Task: estimate the r2SCAN+U result for CoMnO2 [R-3m].
Answer: volume of the unit cell (hexagonal axes) 123.5 Å³ and number of atoms in the cell 12

Q: What does r2SCAN+U give for LiNiAsO$_{4}$ [P2/c, No. 13]?
A: The volume of the unit cell (Z = 2) is 133.3 Å³ and the volume per atom is 9.520 Å³.

Task: estimate the PET-OMAD-S (machine-learned potential) result for niobium monoselenide (NbSe) [P6$_{3}$/mmc, No. 194].
Answer: conventional cell volume (Z = 2) 68.42 Å³

Task: estimate the HISS result for cubic tin(II) telluride.
Answer: volume of the unit cell (Z = 4) 260.3 Å³

Task: estimate the DFT (r2SCAN) result for Cu2GaBS4 [I-4].
Answer: volume of the conventional unit cell 260.0 Å³ and number of atoms in the cell 16

Task: estimate the DFT (r2SCAN) result for NaLi$_{2}$AsS$_{4}$ [Pmn2$_{1}$, No. 31].
Answer: conventional cell volume 348.5 Å³ and number of atoms in the cell 16

Task: estimate the DFT-PBEsol result for Ir4AuSn5 [P4/mmm].
Answer: volume of the conventional unit cell (Z = 1) 180.7 Å³

Task: estimate the optB86b-vdW result for NaC$_{4}$ [Immm, No. 71].
Answer: cell volume (Z = 4) 306.6 Å³

Q: What does DFT-PBE give for CrTiS4 [Cmmm]?
A: The unit cell volume (Z = 2) is 223.4 Å³.

Q: What does r2SCAN+rVV10 give for CuGaI$_{4}$ [I$\bar{4}$, No. 82]?
A: The conventional cell volume (12 atoms) is 422.6 Å³.

Q: What does WC give for LaAuO$_{2}$ [R$\bar{3}$m, No. 166]?
A: The volume of the conventional unit cell (hexagonal axes, 12 atoms) is 229.3 Å³.

Q: What does DFT (LDA) give for TiVCo$_{2}$Si$_{2}$ [P2$_{1}$/m, No. 11]?
A: The cell volume V (12 atoms) is 142.7 Å³.